At the MVS level, RuPt2Ni2Ga5 (P4mm) (at 4 GPa) shows a density of states within about 0.2 eV of the Fermi level of 0.355 states/eV per atom.
At the DFT (r2SCAN) level, BiIn<sub>5</sub>Mg<sub>4</sub> (Pmmm) shows a volume of 24.3 Å³/atom.
According to r²SCAN+rVV10 shifted to the HSE06 gap, CoLa<sub>7</sub>Cl<sub>12</sub> (R-3) has a refractive index at long wavelengths of 2.87, an electronic permittivity of 8.24, a refractive index at 589 nm of 2.01, a birefringence at long wavelengths of 0.324, a birefringence at 589 nm of 0.108 and an onset of direct absorption at 1 per μm of 0.63 eV.
At the hybrid DFT (HSE06) level, AuSbSn (P4/nmm) shows a density of states within about 0.2 eV of the Fermi level of 0.430 states/eV per atom.
At the DD-RSH-CAM level, In on Cd's site in HgCd3Se4 (P-43m) shows a transition level above valence band (+1/0) of 1.44 eV and a transition level below conduction band (+1/0) of 0.00 eV.
At the HSE06 with spin-orbit coupling where it matters, at 300 K level, chalcopyrite GaLiTe<sub>2</sub> (I-42d) shows a density-of-states mass of the holes in HSE06 of 0.46 mₑ.
At the r²SCAN+rVV10 level, C<sub>12</sub>H<sub>2</sub>F<sub>8</sub>N<sub>2</sub> (P2<sub>1</sub>/c) shows an electrons per atom (filled shells, F 2p) of 5.2 and a band centre from the valence band top (filled shells, F 2p) of -6.28 eV.
At the DFT (r2SCAN) level, K<sub>2</sub>CdCr<sub>2</sub>O<sub>8</sub>·2H<sub>2</sub>O (P-1) shows a distance to the next valence band of 0.18 eV.
According to TM, a two-dimensional crystal of Ga<sub>2</sub>In<sub>6</sub>TeSe<sub>7</sub> (Cm) (layer count 1) (remark: doubtful: it includes the strain energy of another functional's geometry) has a formation energy of -0.44 eV/atom.
According to r²SCAN+U, Bi2Fe2Ga2O9 (Pbam) has an electron density of states mass of 7.1 m_e, an effective density of conduction states at 300 K of 4.7e+20 per cm³, a distance to the next conduction band of its spin of 0.16 eV, a hole mass of 2.0 m_e, a hole density of states mass of 7.2 m_e and an effective density of valence states at 300 K of 4.8e+20 per cm³.
At the hybrid DFT (HSE06) level, the (11-1) surface plane of AlCuTeSe (Cc) (outermost layer Cu, subsurface Se and Cu, from the bulk band edges) shows a surface electron affinity of 3.38 eV.
According to r²SCAN+rVV10 with HSE06 band edges, S vacancy in 3R-WS2 (R3m) (site 3a at 0 0 0.42, in the growth that favours it most) has a formation energy with Fermi level at valence band top (charge 0) of 1.86 eV, a formation energy with Fermi level at valence band top (charge -1) of 2.92 eV and a formation energy with Fermi level at valence band top (charge -2) of 4.54 eV.
According to r²SCAN+rVV10, the (100) surface of BaTeS3 (Pnma) (ending in Te over 3 S, from the bulk band edges) has a surface ionization energy of 4.95 eV.
At the r²SCAN+U level, MnInO3 (P63cm) shows an other spins edge below the valence band top of 0.49 eV and an other spins edge above the conduction band bottom of 0.61 eV.
According to DFT (r2SCAN), MnTi (Pm-3m) has an elastic constant (C11) of 173 GPa, an elastic constant (C12) of 40.7 GPa and an elastic constant (C44) of 48.4 GPa.
According to r²SCAN+U, ZnMnF6 (R-3) (at 300 K) has a lattice thermal conductivity of 5.4 W/(m K), an isotopically pure lattice thermal conductivity of 5.4 W/(m K), a lattice thermal conductivity in 100 nm grains of 4.0 W/(m K), a lattice thermal diffusivity of 1.9 mm²/s, an isochoric heat capacity of 2.86 MJ/(m³ K) and a heat capacity weighted anharmonic linewidth percent of frequency of 3.0.
According to r²SCAN+rVV10 with dielectric-dependent hybrid r²SCAN band edges, F-43m CuI (110) grown on F-43m AlSb (110) (remark: not checked against measurements) has a valence offset (film less substrate) of -0.67 eV and a conduction offset (film less substrate) of 0.59 eV.
According to r²SCAN+rVV10 with HSE06 band edges, Pm-3m MgAu(111) on P63/mmc BN(0001) (remark: this method failed a lab check: a barrier's change between two metals on one substrate) has an electron barrier of 2.62 eV and a hole barrier of 2.90 eV.
According to hybrid DFT (HSE06), Au<sub>2</sub>IrMg<sub>3</sub> (P4/mmm) has a theoretical band gap of 0.00 eV.
At the hybrid DFT (HSE06) level, a neutral Al-on-Ru antisite (next to 8 Al, 1 Ni and 5 Ru) in Al<sub>2</sub>NiRu<sub>2</sub> (I4mm) (25-atom supercell, elemental reference states) (remark: doubtful: it includes the strain energy of another functional's geometry) shows a formation energy of 0.13 eV.
According to HISS, Mo2WRu3Ni6 (C2/m) has a volume of 12.1 Å³/atom.
At the DFT (PBEsol) level, Pd<sub>5</sub>Te (P6<sub>3</sub>22) shows a net magnetic moment of 0.00 μB/atom.
According to r²SCAN+U shifted to the HSE06 gap, NiPO4 (P21/c) has a refractive index at 589 nm (along c) of 1.90, a refractive index at 589 nm (perpendicular to the bc plane) of 1.94 and a refractive index at 589 nm (along b) of 1.99.
At the DFT (PBEsol) level, Cu<sub>3</sub>ZnMg<sub>2</sub>Sr<sub>2</sub>Si<sub>4</sub> (Cm) shows a volume of 18.2 Å³/atom.
According to DFT (r2SCAN), AlP (P4<sub>2</sub>/mnm) (temperature: 300 K) has a frequency below which heat is carried in 100 nm grains (50%) of 131 cm-1 and a frequency below which heat is carried in 100 nm grains (90%) of 277 cm-1.
According to DFT (r2SCAN), K<sub>2</sub>OHBr (P2<sub>1</sub>/m) has a formation energy of -1.66 eV/atom.
According to DFT (r2SCAN), Ti<sub>2</sub>ScB<sub>6</sub> (P6/mmm) has an interband ε2 (0.5 eV) of 6.5, an interband ε2 (0.75 eV) of 7.7, an interband ε2 (1 eV) of 11, an interband ε2 (1.25 eV) of 17, an interband ε2 (1.5 eV) of 19 and an interband ε2 (2 eV) of 20.
At the DFT (r2SCAN) level, RbClO<sub>4</sub> (Pnma) shows a mean phonon frequency (Rb) of 74 cm-1, a mean phonon frequency (Cl) of 648 cm-1 and a mean phonon frequency (O) of 473 cm-1.
At the r²SCAN+rVV10 level, the P3<sub>1</sub>21 GaPO<sub>4</sub> (0001)/R-3c Al<sub>2</sub>O<sub>3</sub> (0001) interface shows a work of separation of 2.81 J/m², a shortest distance across of 1.75 Å and an interface dipole of 1.91 eV.
At the DFT (r2SCAN) level, Cd<sub>3</sub>CaCs<sub>4</sub>F<sub>12</sub> (Im-3m) shows a mean electron effective mass of 0.51 m_e.
According to r²SCAN and r²SCAN+rVV10, In2GeTe4 (I-4) (remark: signs depend on the cell's orientation) has a Pockels coefficient (r51) of -24.2 pm/V, a Pockels coefficient (r41) of 12.9 pm/V, a Pockels coefficient (r13) of -9.02 pm/V and a Pockels coefficient (r63) of -1.82 pm/V.
At the TM level, Rb2ZnGeS4 (I-42m) shows a mean electron effective mass of 0.63 m_e.